DFT results

| Formula | Symmetry | Method | Result |
|---|---|---|---|
| AcTh2GeN5 | I4/mcm | r2SCAN | distance to the convex hull 0.0 meV atom⁻¹; cohesive energy 6.24 eV atom⁻¹; D_calc 10.18 g/cm^3; formation energy per atom including spin-orbit coupling -1.437 eV atom⁻¹ |
| byströmite (MgSb2O6) | - | HSE06 | minimum vertical separation between the two lowest conduction bands near the CBM (HSE06, up to 5 eV) 2.10 eV |